DFT results

Task: estimate the r2SCAN + spin-orbit coupling result for Sn$_{4}$CuV in P4/mcc, tetragonal.
Answer: magnetic anisotropy constant -0.038 MJ/m³ and magnetic anisotropy energy -0.030 meV per magnetic atom

Q: What does DFT (r2SCAN) give for SrAu2P4 in Fddd?
A: The bulk modulus is 48 GPa.

Q: What does r2SCAN+rVV10 give for R-3m Bi2GeTe4(0001) on F-43m GaP(110)?
A: The work of separation is 0.29 J/m², the shortest distance across is 3.19 Å and the interface dipole is -0.33 eV.

Task: estimate the r2SCAN+rVV10 result for C$_{12}$H$_{8}$ClNO$_{2}$S$_{2}$ in P$\bar{1}$, triclinic.
Answer: hole mass (along b) 3.4 m_e and hole mass (at 15° from [10−1]) 37 m_e

Task: estimate the hybrid DFT (HSE06) result for BeMgF$_{4}$ in I4$_{1}$/a, tetragonal.
Answer: theoretical least direct gap 9.98 eV, density 3.26 g/cm³ and energy above competing phases 108 meV/atom

Q: What does DFT (r2SCAN) give for VSr$_{2}$N$_{3}$ in C2/c, monoclinic?
A: The static dielectric constant is 18.

Task: estimate the r2SCAN+U, at the ground state's structure result for AlY$_{2}$SiO$_{5}$N in C2, monoclinic.
Answer: estimated depth of Ce³⁺'s 5d level below the conduction band 0.17 eV

Q: What does DFT (PBEsol) give for Ti$_{2}$SrBaO$_{6}$ in Fm$\bar{3}$m, cubic?
A: The highest zone-centre vibration of the computed cell is 788.1 cm⁻¹.